{"compound": "monoclinic MgSnSSe", "space_group": "No. 10", "system": "9 GPa", "method": "PET-MAD-S 1.6 (machine-learned potential)", "atomic volume [Å^3/atom]": 20.2}
{"compound": "rhombohedral Au3Al2", "space_group": "No. 166", "method": "hybrid DFT (HSE06)", "remark": "doubtful: it includes the strain energy of another functional's geometry", "E_f [eV atom⁻¹]": -0.25}
{"compound": "orthorhombic Zn2BeO3", "space_group": "No. 36", "system": "temperature: 300", "method": "r2SCAN+rVV10", "highest principal lattice thermal conductivity (LTC) at 300 K from an r2SCAN phonon BTE calculation [W/m·K]": 22.48, "r2SCAN-BTE orientationally averaged lattice thermal conductivity at 300 K in the isotopically pure limit [W/m·K]": 22.21, "τ_4ph⁻¹/τ_tot⁻¹ for heat-carrying modes (r2SCAN-BTE, T = 300 K) [%]": 5.4, "phonon mean free path at 50% cumulative lattice thermal conductivity at 300 K (BTE, r2SCAN) [nm]": 164.5, "phononic thermal conductivity κph parallel to the crystallographic a axis at 300 K from the BTE at the r2SCAN level [W/m·K]": 18.86, "κph(300 K) parallel to b from the Peierls–Boltzmann equation at the r²SCAN level [W/m·K]": 21.18}
{"compound": "LaCuAgSn2", "space_group": "I-4m2", "method": "DFT (r2SCAN)", "CIELAB lightness L*": 77, "CIELAB a* (+ red, − green)": 0.00, "colour coordinate b*": 0.00, "metric chroma C*ab": 0.00}
{"compound": "orthorhombic Cs2PdI2Cl2", "space_group": "No. 25", "method": "r2SCAN+rVV10", "mean Bader atomic volume of cesium [Å^3]": 38.2, "mean Bader atomic volume of palladium [Å^3]": 25.7, "mean Bader atomic volume of iodine [Å^3]": 49.1, "mean Bader atomic volume of chlorine [Å^3]": 32.7}
{"compound": "monoclinic ordered CuBSe1.5S0.5", "space_group": "No. 5", "method": "DFT (r2SCAN)", "Kurtz–Perry effective second-harmonic generation coefficient dKP [pm/V]": 11.2, "max. d_SHG (all polarizations parallel) [pm/V]": 15.8, "Miller's delta [pm/V]": 0.025}
{"compound": "(001)-oriented monoclinic Mg5Ga2 surface", "space_group": "No. 15", "system": "t_film = 9.1 Å", "method": "DFT-PBEsol", "average nearest-neighbor distance ⟨dNN⟩ [Å]": 2.767, "separation of the film's two opposite outermost atomic planes [Å]": 7.586, "shortest interatomic contact [Å]": 2.694}
{"compound": "tetragonal YScMgRu", "space_group": "No. 99", "method": "DFT (r2SCAN)", "yttrium 4d occupation number per atom": 2.2, "barycentre of the filled part of the Y 4d band referenced to the Fermi energy [eV]": -1.81, "scandium 3d occupation number per atom": 1.8, "barycentre of the filled part of the Sc 3d band referenced to the Fermi energy [eV]": -1.75, "ruthenium 4d occupation number per atom": 7.5, "barycentre of the filled part of the Ru 4d band referenced to the Fermi energy [eV]": -2.08}